Computed values

PBEsol predicts that TiW3 (space group Fm-3m, no. 225) has a unit cell volume (16 atoms) of 248.2 Å³.
MACE-MPA-0 (machine-learned potential) gives W3Pt2Si4 (space group C2/m, no. 12) a unit cell volume (Z = 2) of 259.2 Å³.
PBEsol predicts that Al2GeO (space group I-42d, no. 122) has a unit cell volume of 251.6 Å³ and a number of atoms in the cell of 16.
HISS predicts that Al4PAs2Sb (space group P-4m2, no. 115) has a unit cell volume of 188.0 Å³, a number of formula units Z of 1 and a volume per atom of 23.49 Å³.
PBE gives K4HgP2 (space group R-3m, no. 166) a unit-cell volume (hexagonal axes) of 768.8 Å³, a number of atoms in the cell of 21 and a volume per atom of 36.61 Å³.
HSE06 gives In3SbTe2 (space group I4/mmm, no. 139) a unit cell volume (Z = 2) of 349.3 Å³.
HISS gives ZrNb2W3 (space group P4/mmm, no. 123) a cell volume V (Z = 1) of 104.1 Å³.
r2SCAN predicts that YScCTe (space group P-3m1) has a cell volume (Z = 2) of 162.7 Å³.